At the WC level, hafnium(IV) nitride (No. 166) shows a unit cell volume (hexagonal axes, 21 atoms) of 248.3 Å³ and a volume per atom of 11.82 Å³.

At the PBE level, La₂Fe₁₇B₃ (No. 166) shows a unit cell volume (hexagonal axes, Z = 3) of 854.0 Å³.

At the HSE06 level, 1T-palladium diselenide shows a unit cell volume (3 atoms) of 60.34 Å³.

According to r²SCAN, Sc₄ZrN₅ (No. 87) has a unit cell volume (20 atoms) of 229.6 Å³.

According to PBE, rock-salt RbF (Fm-3m) has a unit cell volume of 189.3 Å³, a number of formula units Z of 4 and a volume per atom of 23.66 Å³.

At the PBEsol level, Y₃AsS₂ (No. 71) shows a unit cell volume (12 atoms) of 258.1 Å³.

At the r²SCAN level, NbMo₂Al₈ (No. 12) shows a unit cell volume (22 atoms) of 335.1 Å³.

At the PET-MAD-S 1.6 (machine-learned potential) level, CsAgF₂ (No. 123) shows a unit cell volume of 84.90 Å³ and a number of atoms in the cell of 4.